{"formula": "Rb3NiO3", "sg": "P21/c", "xc": "r2SCAN+U", "crystallographic density Dx [g cm⁻³]": 4.31, "formation energy with respect to competing phases [meV atom⁻¹]": 16}
{"formula": "AlBN2", "sg": "R3m", "case": "+0.75% uniaxial strain along [0001]", "xc": "HSE06", "calculated band gap [eV]": 4.15}
{"formula": "rutile (TiO2)", "case": "titanium vacancy complexed with niobium substituting for titanium (V_{Ti}–Nb_{Ti})", "xc": "HSE06", "remark": "sensitive to the host's soft mode", "metastable (−1/−2) CTL above the VBM [eV]": 1.31, "metastable (−1/−2) CTL below the CBM [eV]": 2.08, "metastable (−2/−3) CTL above the VBM [eV]": 0.26, "metastable (−2/−3) CTL below the CBM [eV]": 3.13}
{"formula": "cubic YFe4Al", "sg": "F-43m, cubic", "xc": "r²SCAN", "enthalpy of formation [eV atom⁻¹]": -0.02}
{"formula": "triclinic C11H13N5", "sg": "P-1, triclinic", "xc": "r2SCAN+rVV10", "average Bader charge of C [e]": 0.52, "average Bader charge of N [e]": -1.39}
{"formula": "Sr2RhTaO6", "sg": "I4/m", "case": "Ta on Rh's site, in the growth that favours it most", "xc": "r2SCAN with HSE06 band edges", "remark": "further charges may be stable", "formation energy at the VBM for charge state +2 [eV]": -2.62, "formation energy at the VBM for charge state +1 [eV]": 0.03}
{"formula": "GaAlO3", "sg": "Pna21", "case": "Mg on Al's site, site 4a at 0.19 0.16 0.41", "xc": "HSE06", "remark": "further charges may be stable", "(0/−1) CTL above the VBM [eV]": 1.15, "(0/−1) CTL below the CBM [eV]": 4.13}
{"formula": "tetragonal HfNb4Sb4", "sg": "I4/m, tetragonal", "xc": "r²SCAN", "bare intraband plasma frequency ħω_p [eV]": 2.71, "smallest principal Drude plasma energy ħω_p [eV]": 2.15, "lowest-energy plasmon [eV]": 18.47, "fraction of incident sunlight absorbed by an opaque specimen [%]": 47, "light transmittance τv of a 10 nm layer [%]": 26, "hyperbolic bandwidth [eV]": 0.00}
{"formula": "monoclinic Sn6SbSe3S2", "sg": "C2/m, monoclinic", "xc": "r2SCAN+rVV10", "reflectance at 450 nm [%]": 64, "reflectance at 550 nm [%]": 63, "reflectance at 633 nm [%]": 59, "reflectance at 650 nm [%]": 58}
{"formula": "rhombohedral Y8NiSe4S3", "sg": "R-3m, rhombohedral", "xc": "r²SCAN", "enthalpy of formation [eV atom⁻¹]": -1.94}
{"formula": "monoclinic MgZn2STeSe", "sg": "C2, monoclinic", "xc": "r²SCAN", "enthalpy of formation [eV atom⁻¹]": -0.97}
{"formula": "monoclinic Zr2Ta", "sg": "C2/m, monoclinic", "xc": "r²SCAN", "CIELAB lightness L*": 79, "CIELAB a*": 0.00, "CIE b*": 3, "chroma in the CIE L*a*b* colour space": 3}
{"formula": "InAl4As3Sb2", "sg": "Imm2", "xc": "HSE12s", "calculated band gap [eV]": 1.57}
{"formula": "monoclinic La2CeYTi2O10", "sg": "Pm, monoclinic", "case": "(001) facet", "xc": "r²SCAN", "γ_surf [J/m2]": 0.46}
{"formula": "hexagonal CuMg2Se3", "sg": "P63/mcm, hexagonal", "xc": "r²SCAN", "Vzz at the Cu nucleus [×10²¹ V/m²]": 1.99, "electric field gradient asymmetry η at the copper nucleus": 0.00, "absolute value of the nuclear quadrupole coupling constant of copper [MHz]": 10.6, "maximum copper nuclear quadrupole resonance (NQR) frequency [MHz]": 5.29, "Vzz at the Mg nucleus [×10²¹ V/m²]": -0.46, "electric field gradient asymmetry η at the magnesium nucleus": 0.00}
{"formula": "triclinic FeCo4Ni7", "sg": "P-1, triclinic", "case": "(122) facet", "xc": "r²SCAN", "γ_surf [J/m2]": 2.24}